Simulation summary

[PET-MAD-S 1.6 (machine-learned potential)] rhombohedral Y8Te3 [R-3m, #166]: unit cell volume (hexagonal axes) = 1064 Å³, number of atoms in the cell = 33, volume per atom = 32.25 Å³
[PBEsol] orthorhombic Na2SnBr4 [Cmmm, #65]: volume of the unit cell = 427.0 Å³, number of atoms in the cell = 14
[LDA+U] trigonal titanium dichloride (TiCl2) [P-3m1, #164]: conventional cell volume (Z = 1) = 54.17 Å³
[PBEsol] tetragonal PbSn4S5 [I4/mmm, #139]: volume of the unit cell (20 atoms) = 481.8 Å³